Calculated properties

| Compound | Symmetry | Method | Remark | Result |
|---|---|---|---|---|
| NpZn3 | Pm-3m | DFT (PBEsol) | not the ground state | conventional cell volume 74.48 Å³; number of atoms in the cell 4 |
| WHf$_2$SSe$_5$ | Cm | rev-vdW-DF2 | - | conventional cell volume 404.1 Å³; number of atoms in the cell 18 |
| LaCrO4 | I41/amd | DFT (PBE) | - | conventional cell volume (Z = 4) 367.0 Å³; volume per atom 15.29 Å³ |
| EuPaS$_4$ | I4$_1$/amd | DFT (r2SCAN) | - | conventional cell volume 560.4 Å³; number of formula units Z 4 |
| LiMgAlF$_6$ | P312 | DFT (r2SCAN) | - | conventional cell volume 87.75 Å³; number of atoms in the cell 9; volume per atom 9.750 Å³ |
| TlFeSe$_2$ | C2/m | MACE-MPA-0 (machine-learned potential) | not the ground state; doubtful: it relaxed to a cell whose proportions differ from the given one's by over 8% | conventional cell volume 408.3 Å³; number of atoms in the cell 16 |
| InGaAsSb | R3m | PET-MAD-S 1.6+D3(BJ) (machine-learned potential) | - | conventional cell volume (hexagonal axes) 338.1 Å³; number of formula units Z 3; volume per atom 28.18 Å³ |
| SrPdIn2 | Cmcm | DFT (r2SCAN) | - | conventional cell volume (16 atoms) 395.4 Å³ |
| Li$_3$Ag$_3$CuF$_8$ | C2/m | DFT (r2SCAN) | - | conventional cell volume (30 atoms) 354.9 Å³ |
| BaCu | P63/mmc | rev-vdW-DF2 | - | conventional cell volume 276.1 Å³; number of atoms in the cell 8 |
| Cu$_2$SbBr | P3m1 | DFT-LDA | - | conventional cell volume 269.9 Å³; number of formula units Z 3 |
| Rh$_8$CoNi | P2/m | hybrid DFT (HSE06) | doubtful | conventional cell volume (10 atoms) 133.2 Å³ |